r2SCAN+rVV10 predicts that the BaTiO3 (110) [P4mm]/AuBr (001) [P42/ncm] interface has a work of separation W_sep of 0.267 J/m^2, a closest atomic contact across the interface of 3.09 angstrom and an interfacial dipole of 0.186 eV.
r²SCAN gives Y6AsP5 [C2/m] an elastic modulus c11 of 168 GPa, an elastic modulus c12 of 42.6 GPa, an elastic modulus c13 of 54.4 GPa, an elastic modulus c22 of 168 GPa, an elastic modulus c23 of 54.6 GPa and an elastic modulus c33 of 155 GPa.
r2SCAN+rVV10 with HSE06 band edges gives PtGe2 (010) [Pnnm]/As2SO6 (001) [P21212] (remark: this method failed a lab check: a barrier's change between two metals on one substrate) an n-type Schottky barrier height of 2.20 eV and a p-type Schottky barrier height of 3.52 eV.
r²SCAN gives LaAuIn6 [No. 123] an unscreened Drude plasma frequency ħω_p of 4.15 eV, a lowest unscreened intraband plasma energy over electric-field directions of 3.17 eV, a lowest plasmon frequency of 11.18 eV, a −ε1/ε2 at 633 nm of 0.21, a solar absorptivity of the opaque material of 33 % and a T_lum (film thickness 10 nm) of 15 %.
r²SCAN predicts that La5Pd2As [No. 140] has a mean atomic volume of 28.1 Å^3/atom.
PBEsol predicts that RbPtO6Br [No. 149] (keeping the RbPtO6I lattice) (remark: doubtful) has a ⟨ε∞⟩ of 7.538 and a long-wavelength refractive index n∞ averaged over polarisation directions of 2.745.
r²SCAN predicts that the point defect V_Si^{0} in junitoite (CaZn2Si2O7·H2O) (in the silicon-rich limit) has an E_form of 12.66 eV.
r2SCAN+rVV10 gives the Si2N2O (110) [Cmc21]/InSe (0001) [P63/mmc] interface a work of separation W_sep of 0.43 J/m^2, a closest atomic contact across the interface of 2.51 angstrom and an interfacial dipole of 1.31 eV.